compound	symmetry	theory	remark	result
LiNbO3-type LiUO3	-	r2SCAN	-	volume of the unit cell (hexagonal axes, Z = 6) 382.8 Å³
NiPtSi2	Pmn2_1	OFR2	-	unit cell volume (Z = 2) 108.2 Å³
Y3Al2InN6	P31m	LAK	-	cell volume V 183.7 Å³; number of formula units Z 1
lithium zinc nitride	F-43m	PBE	-	volume of the conventional unit cell 119.5 Å³; number of formula units Z 4
Ca5Cd	P4/mmm	PET-OMat-S (machine-learned potential)	-	unit cell volume (6 atoms) 226.4 Å³
aluminum arsenide	-	r2SCAN+rVV10	-	unit cell volume 181.8 Å³; number of formula units Z 4
ZnInAlTe4	I-4	r2SCAN	-	volume of the conventional unit cell (Z = 2) 460.3 Å³
Au4InSb	R3	r2SCAN	-	cell volume (hexagonal axes, 18 atoms) 367.6 Å³
Ca5Rh9Si4	R-3m	r2SCAN	-	cell volume V (hexagonal axes) 908.3 Å³; number of atoms in the cell 54; volume per atom 16.82 Å³
InGaAlSb2As	Pm	PBEsol	-	cell volume (Z = 2) 343.6 Å³
V4CuTe8	F-43m	PET-OMat-S (machine-learned potential)	-	unit-cell volume 1315 Å³; number of formula units Z 4
rock salt uranium monoxide	-	SCAN	-	unit cell volume 112.2 Å³; number of atoms in the cell 8; volume per atom 14.03 Å³
CdI2-type hafnium disulfide	-	rVV10	-	unit-cell volume (3 atoms) 67.97 Å³; volume per atom 22.66 Å³
BaSr3Bi2In2S10	Cm	PET-OMat-S+D3(BJ) (machine-learned potential)	-	unit cell volume 906.8 Å³; number of formula units Z 2
BiFeO3	R3c	CHGNet 0.3.0 (machine-learned potential)	not the ground state	volume of the conventional unit cell (hexagonal axes) 385.1 Å³; number of formula units Z 6
FeAlSi	Cmce	r2SCAN	-	unit cell volume (48 atoms) 661.0 Å³
NbMo2Al	Ama2	r2SCAN+rVV10	-	cell volume V (16 atoms) 252.0 Å³; volume per atom 15.75 Å³
rock-salt SnTe	Fm-3m	LDA	-	unit cell volume (Z = 4) 244.2 Å³
RbCl3	R-3m	r2SCAN+rVV10	-	volume of the unit cell (hexagonal axes) 333.6 Å³; number of formula units Z 3
B5AlN3Sb3	Pm	PBE	-	unit cell volume (12 atoms) 183.4 Å³; volume per atom 15.29 Å³
rock salt cesium bromide	-	SCAN	-	unit cell volume (8 atoms) 386.6 Å³
AgCu3TiTe4	P-43m	r2SCANh	-	cell volume V (9 atoms) 231.3 Å³
Ga2ZnSnO6	P-6m2	PBEsol	-	unit cell volume 115.3 Å³; number of formula units Z 1
TiTa2O7	C2/c	r2SCAN	-	conventional cell volume 457.6 Å³; number of atoms in the cell 40; volume per atom 11.44 Å³
Ta2Mo2Ge3Si5	Amm2	PBEsol	-	conventional cell volume 346.5 Å³; number of atoms in the cell 24
Hf2Zn	I4/mmm	TPSS	-	unit cell volume 115.8 Å³; number of formula units Z 2; volume per atom 19.30 Å³
Ba2Au3Si	Pmm2	r2SCAN	-	cell volume 167.4 Å³; number of formula units Z 1
MgB12C2	Imma	r2SCAN	-	cell volume V (60 atoms) 435.0 Å³
Mg4Cl3FAt4	I-42m	r2SCAN+D3(BJ)	-	conventional cell volume (Z = 2) 658.6 Å³
Ni2OSCl2	Pmm2	optB88-vdW	-	volume of the unit cell (Z = 1) 98.61 Å³; volume per atom 16.44 Å³
KRbLaSbSe4	P2/m	PBEsol	-	unit cell volume (Z = 1) 247.9 Å³
L12 TaCo3	Pm-3m	PET-MAD-S 1.6 (machine-learned potential)	-	cell volume V (Z = 1) 46.72 Å³; volume per atom 11.68 Å³